compound & space group & method & result \\
\hline
Ti4VCo & P4/mmm & r2SCAN & unit-cell volume 89.47 Å³; number of formula units Z 1 \\
hexagonal close-packed Ir & - & PBE & unit cell volume (2 atoms) 29.03 Å³; volume per atom 14.51 Å³ \\
Hf₂VMoGa₂ & P-4m2 & HSE06 & cell volume 101.9 Å³; number of atoms in the cell 6 \\
LuRh₂B₂ & Fddd & r2SCAN & unit-cell volume (40 atoms) 557.2 Å³; volume per atom 13.93 Å³ \\
LaRuFeP₂ & I-4m2 & r2SCAN & conventional cell volume (Z = 2) 168.9 Å³ \\
RhAlBr₆ & C2 & r2SCAN+D3(BJ) & volume of the conventional unit cell 425.0 Å³; number of formula units Z 2 \\
SrRh₂B₂N & I4/mmm & HSE06 & conventional cell volume (Z = 2) 148.8 Å³ \\
Nb₂CoCu & P4/mmm & PBEsol & cell volume V (4 atoms) 57.42 Å³ \\
trirutile Ta₂VO₆ & - & PBE+U & cell volume (18 atoms) 216.4 Å³; volume per atom 12.02 Å³ \\
Mn₂CoNiGe₂ & P-6m2 & MACE-MPA-0 (machine-learned potential) & volume of the conventional unit cell 76.73 Å³; number of atoms in the cell 6 \\
PbBiO2F & P-1 & r2SCAN & unit cell volume 178.2 Å³; number of formula units Z 2; volume per atom 17.82 Å³ \\
Ti₂Pd₂InBi & I-42d & PBEsol & unit-cell volume 477.0 Å³; number of atoms in the cell 24 \\
Al₂VO₄ & P4₁22 & r2SCAN & conventional cell volume (28 atoms) 266.3 Å³ \\
TaCu₃ & Fm-3m & r2SCAN & unit-cell volume (Z = 4) 208.2 Å³ \\
Co3AgAl4 & Im-3m & EAM (force field) & conventional cell volume 227.5 Å³; number of atoms in the cell 16; volume per atom 14.22 Å³ \\
ThFe₂GeC & P4mm & r2SCAN & volume of the unit cell (5 atoms) 83.80 Å³ \\
anti-Ruddlesden-Popper Na₄OI₂ & - & PBEsol & unit cell volume (14 atoms) 339.9 Å³ \\
Hf2ZrVN4 & P-6m2 & AM05 & volume of the unit cell (Z = 1) 85.57 Å³ \\
CaAgCl₆ & R-3m & PBEsol & unit cell volume (hexagonal axes) 642.5 Å³; number of formula units Z 3 \\
rock-salt CsCl & - & PBE & unit cell volume 352.0 Å³; number of atoms in the cell 8; volume per atom 44.00 Å³ \\
LuB₂C₄ & Cmmm & r2SCAN & unit cell volume 135.5 Å³; number of formula units Z 2; volume per atom 9.680 Å³ \\
V3B3C & Cmcm & r2SCAN+D3(BJ) & conventional cell volume (Z = 4) 234.3 Å³; volume per atom 8.367 Å³ \\
TaRu₂Al₂ & I4/mmm & PBEsol & unit-cell volume 143.0 Å³; number of formula units Z 2; volume per atom 14.30 Å³ \\
SrPtZn & P4/nmm & PET-MAD-S 1.6 (machine-learned potential) & unit-cell volume (6 atoms) 137.9 Å³; volume per atom 22.99 Å³ \\
Pt4S3Se3Te2 & Pm & vdW-DF-C09 & cell volume 245.7 Å³; number of formula units Z 1 \\
SrCaAs₂P₄ & P1 & r2SCAN & volume of the conventional unit cell 181.7 Å³; number of formula units Z 1 \\
SrCu₂P₂ & I4/mmm & r2SCAN & volume of the conventional unit cell (10 atoms) 166.4 Å³ \\
Y2Co2In & Cmmm & r2SCAN & unit cell volume 210.5 Å³; number of atoms in the cell 10 \\
In₂O₃ & C2/m & PET-MAD-S 1.6+D3(BJ) (machine-learned potential) & unit cell volume 364.0 Å³; number of formula units Z 6 \\
Co₄NiSn₁₀ & I4/mmm & PBEsol & unit-cell volume 575.1 Å³; number of atoms in the cell 30 \\
SiO₂ & I4₁/amd & LDA & unit cell volume 101.1 Å³; number of atoms in the cell 12; volume per atom 8.425 Å³ \\
Mg₂Cu₃O₅ & I-4m2 & PBEsol & cell volume (Z = 2) 228.2 Å³ \\